Calculated properties

When tetragonal Ti<sub>4</sub>O<sub>5</sub>(101)/cubic CdS(110) is calculated with r2SCAN+rVV10, the smallest cross-interface atomic separation is 2.38 Å and the interface dipole is -1.07 eV.
When tetragonal Y<sub>2</sub>BiO<sub>2</sub>(001)/cubic GaP(100) is calculated with r2SCAN+rVV10, the smallest cross-interface atomic separation is 3.06 Å and the interface dipole is -1.67 eV.
When P63/mcm Ta5N6(0001) on R-3 CaPtF6(01-12) is calculated with r2SCAN+rVV10, the smallest cross-interface atomic separation is 1.99 Å and the interface dipole is -1.62 eV.
We ran r2SCAN+rVV10 on trigonal AlPO<sub>4</sub>(0001)/trigonal GeO<sub>2</sub>(10-10), lattice match 2 and found that its smallest cross-interface atomic separation is 1.71 Å.
When anti-ThCr2Si2-type La<sub>2</sub>BiO<sub>2</sub>(101)/t-ZrO<sub>2</sub>(101) is calculated with r2SCAN+rVV10, the smallest cross-interface atomic separation is 1.93 Å and the interface dipole is -1.75 eV.
When cubic CuI(100)/chalcopyrite MgGeAs<sub>2</sub>(001) is calculated with r2SCAN+rVV10, the min. cross-interface atomic distance is 2.30 Å.
We ran r2SCAN+rVV10 on D0a Cu<sub>3</sub>Al(100)/cubic TiW(111) [bcc (111)] and found that its smallest cross-interface atomic separation is 2.46 Å.
We ran r2SCAN+rVV10 on tetragonal SnO(001)/rhombohedral LaAlO<sub>3</sub>(01-12) and found that its smallest cross-interface atomic separation is 2.26 Å.
We ran r2SCAN+rVV10 on tetragonal NbP(001)/tetragonal BaTe<sub>3</sub>(100) and found that its smallest cross-interface atomic separation is 2.74 Å.
We ran r2SCAN+rVV10 on ε-Ni<sub>3</sub>N(10-11)/cubic GeTe(110) and found that its smallest cross-interface atomic separation is 2.34 Å and its interface dipole is -0.14 eV.
When cubic VN(100)/orthorhombic BiInO<sub>3</sub>(110) is calculated with r2SCAN+rVV10, the smallest cross-interface atomic separation is 1.94 Å and the interface dipole is 0.27 eV.
When B1 HoS(100)/tetragonal AlGaAs<sub>2</sub>(100) [zincblende (110)] is calculated with r2SCAN+rVV10, the smallest cross-interface atomic separation is 2.86 Å and the interface dipole is -2.58 eV.